Calculated properties

Hf2Zr4Ti (C2/m) | r²SCAN | volume scaling exponent of the magnetic moment: 6.52 | B: 91.3 GPa
NiVLaP2 (I-4m2) | r²SCAN | volume scaling exponent of the magnetic moment: 0.72 | B: 105 GPa
Pt5Ti4Sc (P4/mmm) | r²SCAN | volume scaling exponent of the magnetic moment: 0.88 | B: 195 GPa
V6Au2CN (P4/mmm) | r²SCAN | volume scaling exponent of the magnetic moment: 2.37 | B: 192 GPa